Compound  Space group  Functional  Theoretical density [g/cm^3]  Decomposition energy (negative if stable) [meV atom⁻¹]  Cohesive energy of the solid [eV/atom]  Density of states at the Fermi energy [per eV per atom]
tetragonal Ta3V5Ru16ZnSi7  I-4m2  r2SCAN  10.38  -16  6.31  0.07